Th3Bi4 in I-43d, No. 220
functional: r²SCAN+rVV10
shear modulus: 41.2 GPa
Young's modulus: 105 GPa
Poisson ratio: 0.27
density: 11.4 g/cm³
hydrostatic bulk modulus: 76.9 GPa
universal anisotropy index: 0.07

BaCaAs2 in P-6m2, electrons
functional: HSE06 + SOC
Seebeck coefficient at 600 K (doping 1e+18 per cm³): -408 μV/K
Seebeck coefficient at 600 K (doping 1e+19 per cm³): -267 μV/K
Seebeck coefficient at 600 K (doping 1e+20 per cm³): -108 μV/K